{"compound": "monoclinic SrPd2Bi2", "space_group": "P21/m, #11", "method": "r2SCAN", "volume of the conventional unit cell (Z = 2) [Å³]": 255.5, "volume per atom [Å³]": 25.55}
{"compound": "orthorhombic GaBNSb", "space_group": "Pmc21, #26", "method": "r2SCAN", "volume of the conventional unit cell [Å³]": 137.9, "number of atoms in the cell": 8}
{"compound": "orthorhombic ScTa2CoB4", "space_group": "Immm, #71", "method": "r2SCAN", "volume of the conventional unit cell (Z = 2) [Å³]": 184.2, "volume per atom [Å³]": 11.51}
{"compound": "orthorhombic ordered Ga0.2Al0.8As", "space_group": "Imm2, #44", "method": "GFN1-xTB (tight binding)", "volume of the conventional unit cell [Å³]": 442.7, "number of atoms in the cell": 20, "volume per atom [Å³]": 22.14}
{"compound": "trigonal In2GaN2As", "space_group": "P3m1, #156", "method": "PBEsol", "volume of the conventional unit cell (Z = 2) [Å³]": 211.1}
{"compound": "MgHgZn2Te3Se", "space_group": "Cm", "method": "SevenNet-0 (machine-learned potential)", "volume of the conventional unit cell (16 atoms) [Å³]": 493.1}
{"compound": "HfSnSO3", "space_group": "Cm", "method": "SevenNet-l3i5 (machine-learned potential)", "volume of the conventional unit cell (24 atoms) [Å³]": 355.7, "volume per atom [Å³]": 14.82}
{"compound": "orthorhombic W2Si", "space_group": "Fddd, #70", "method": "r2SCAN", "volume of the conventional unit cell (Z = 16) [Å³]": 691.2}
{"compound": "monoclinic HfSTe", "space_group": "P2/m, #10", "method": "BEEF-vdW", "volume of the conventional unit cell [Å³]": 172.0, "number of formula units Z": 2, "volume per atom [Å³]": 28.66}
{"compound": "hexagonal Na4CaCS", "space_group": "P-6m2, #187", "method": "PBEsol", "volume of the conventional unit cell [Å³]": 150.2, "number of atoms in the cell": 7}
{"compound": "monoclinic TeO2", "space_group": "C2/c, #15", "method": "r2SCAN+rVV10", "volume of the conventional unit cell [Å³]": 1409, "number of atoms in the cell": 96}
{"compound": "Mn4Pt5", "space_group": "I4/mmm", "method": "PBE", "volume of the conventional unit cell [Å³]": 264.6, "number of formula units Z": 2, "volume per atom [Å³]": 14.70}
{"compound": "monoclinic ScMoO2", "space_group": "C2/c, #15", "method": "r2SCAN+U", "volume of the conventional unit cell (Z = 4) [Å³]": 223.7}
{"compound": "monoclinic Ba7TiO2(O2)7", "space_group": "Cm, #8", "method": "PBEsol", "volume of the conventional unit cell [Å³]": 765.6, "number of atoms in the cell": 48}
{"compound": "MnHfF6", "space_group": "C2/m", "method": "r2SCAN+U+rVV10", "volume of the conventional unit cell [Å³]": 218.6, "number of atoms in the cell": 16}
{"compound": "trigonal SnGe2Se2Te", "space_group": "P3m1, #156", "method": "rev-vdW-DF2", "volume of the conventional unit cell [Å³]": 156.2, "number of formula units Z": 1}
{"compound": "tetragonal SbTaO4", "space_group": "I-4m2, #119", "method": "PBEsol", "volume of the conventional unit cell [Å³]": 179.3, "number of atoms in the cell": 12, "volume per atom [Å³]": 14.94}
{"compound": "tetragonal AgCuAl2", "space_group": "I-4m2, #119", "method": "PBEsol", "volume of the conventional unit cell [Å³]": 117.8, "number of atoms in the cell": 8}
{"compound": "LiPbAlBi2", "space_group": "Pmmm", "method": "LDA", "volume of the conventional unit cell (5 atoms) [Å³]": 149.7}
{"compound": "tetragonal CrPdPt2", "space_group": "P4/mmm, #123", "method": "LDA", "volume of the conventional unit cell [Å³]": 55.68, "number of atoms in the cell": 4}
{"compound": "cubic Ce3SiCl3", "space_group": "Pm-3m, #221", "method": "r2SCAN", "volume of the conventional unit cell [Å³]": 203.6, "number of atoms in the cell": 7}
{"compound": "rhombohedral Sr2AlTaO6", "space_group": "R-3, #148", "method": "PBEsol", "volume of the conventional unit cell (hexagonal axes) [Å³]": 352.9, "number of formula units Z": 3}
{"compound": "rhombohedral Al6MoO12", "space_group": "R-3, #148", "method": "r2SCAN", "volume of the conventional unit cell (hexagonal axes) [Å³]": 514.3, "number of atoms in the cell": 57, "volume per atom [Å³]": 9.023}
{"compound": "monoclinic CCl4", "space_group": "C2/c, #15", "method": "HSE06+D3", "volume of the conventional unit cell [Å³]": 565.3, "number of atoms in the cell": 20}
{"compound": "CoNiBeB", "space_group": "F-43m", "method": "r2SCAN", "volume of the conventional unit cell [Å³]": 128.3, "number of formula units Z": 4}
{"compound": "Ca3H2S2", "space_group": "R-3m", "method": "r2SCAN", "volume of the conventional unit cell (hexagonal axes) [Å³]": 399.0, "number of atoms in the cell": 21}
{"compound": "NbVSe2", "space_group": "P63/mmc", "method": "r2SCAN+rVV10", "volume of the conventional unit cell [Å³]": 140.4, "number of formula units Z": 2, "volume per atom [Å³]": 17.55}
{"compound": "tetragonal SrAc2O4", "space_group": "I-42d, #122", "method": "r2SCAN", "volume of the conventional unit cell (Z = 4) [Å³]": 467.0}
{"compound": "tetragonal BaCa3Se4", "space_group": "P4/mmm, #123", "method": "PBEsol", "volume of the conventional unit cell [Å³]": 226.6, "number of formula units Z": 1}
{"compound": "tetragonal ordered Hf0.75Zr0.25N", "space_group": "P4/mmm, #123", "method": "optB88-vdW", "volume of the conventional unit cell [Å³]": 94.15, "number of atoms in the cell": 8}
{"compound": "monoclinic ordered Hf0.5Zr0.5Mg5", "space_group": "C2/m, #12", "method": "HSE06", "volume of the conventional unit cell [Å³]": 532.1, "number of atoms in the cell": 24}
{"compound": "ScNaTe2", "space_group": "P-421m", "method": "PET-OMAD-S (machine-learned potential)", "volume of the conventional unit cell [Å³]": 224.0, "number of atoms in the cell": 8}